NaSmP$_{2}$S$_{6}$ (P2$_{1}$/c); revPBE+D3; heat of formation -1.02 eV/atom
Ba$_{3}$Sr$_{4}$Au$_{4}$ intermetallic (Immm); r²SCAN; heat of formation -0.57 eV/atom
HfSe$_{2}$ (hafnium selenide) (P$\bar{3}$m1); HSE06+D3; heat of formation -1.53 eV/atom
GeSbS (C2/m); HSE (remark: doubtful: it includes the strain energy of another functional's geometry); heat of formation -0.11 eV/atom